Calculations on IrI2Br2 (P-1, no. 2) with r²SCAN+rVV10 yield a total magnetic moment of 0.00 μB per formula unit. Calculations on hexagonal bromide of Millon's base with r²SCAN+rVV10 yield a total spin moment per formula unit of 0.00 μB. Calculations on HfPtZn (Pnma) with PBEsol yield a total magnetic moment per formula unit of 0.00 μB. With PBE, we obtain for NiSc3 (P6_322, no. 182) a net moment of 0.00 μB/formula unit. Calculations on BiPd3O4 (Fm-3m) with PBE yield a magnetic moment per formula unit of 0.00 μB. With HSE06, we obtain for FePb4S2Te3 (I4mm) (remark: another spin order may be lower) a total spin moment of 4.0 μB/formula unit. Calculations on Al3LiP2Se2 (P-4m2, no. 115) with r²SCAN yield a magnetic moment of 0.00 μB per formula unit. Calculations on Ni2PuGeH (Cmcm, no. 63) with r²SCAN yield a total magnetic moment per formula unit of 0.00 μB.